Calculated properties

Q: What does PBEsol give for vanadium incorporated on the zinc sublattice in chalcopyrite ZnSnAs<sub>2</sub> (I-42d) (1 in 8)?
A: The energy of substitution is 1.28 eV.

Task: estimate the GAM result for Pb substituting for Mg in Ba2MgAu (R3m) (1 in 7).
Answer: energy of substitution -0.20 eV

Task: estimate the PBEsol result for Au<sub>Ni</sub> (site 1 of 3) in Cr3 Ni5 (Cmmm) (1 in 20) (remark: doubtful).
Answer: energy of substitution 0.63 eV

Q: What does PET-OMat-S (machine-learned potential) give for C substituting for N in Hf3GaN2 (P63/mmc) (1 in 16)?
A: The energy of substitution is 1.30 eV.

Q: What does r²SCAN+rVV10 give for Pd<sub>Au</sub> in Au2 In1 (I4/mmm) (1 in 18)?
A: The energy of substitution is -0.54 eV.

Q: What does LDA give for Cd substituting for Na in NaInGe (F-43m) (1 in 8) (remark: doubtful: it includes the strain energy of another functional's geometry)?
A: The energy of substitution is 1.09 eV.

Task: estimate the optB88-vdW result for Ag<sub>Mg</sub> in Mg2 Rh1 (I4/mcm) (1 in 16) (remark: doubtful: it includes the strain energy of another functional's geometry).
Answer: energy of substitution 0.97 eV

Q: What does PET-OMAD-S (machine-learned potential) give for P<sub>Sb</sub> (site 1 of 5) in As1 Ga5 In1 Sb5 (P3m1) (1 in 20)?
A: The energy of substitution is -0.20 eV.

Q: What does r²SCAN+rVV10 give for Nb<sub>Ti</sub> in Cs2 P2 Ti1 (Ibam) (1 in 6)?
A: The energy of substitution is 0.98 eV.

Q: What does HSE06 give for Ag<sub>Cu</sub> in Co2 Cu1 Nb1 (Fm-3m) (1 in 8)?
A: The energy of substitution is 1.20 eV.

Q: What does HSE06 give for As<sub>Te</sub> (site 1 of 5) in Cd5 Mg1 Se1 Te5 (Pm) (1 in 10) (remark: doubtful: the run may have ended in a false, metastable or unconverged electronic or spin state)?
A: The energy of substitution is 1.90 eV.

Task: estimate the PBEsol result for Se<sub>Zn</sub> in chalcopyrite ZnGeAs<sub>2</sub> (1 in 16).
Answer: energy of substitution 2.20 eV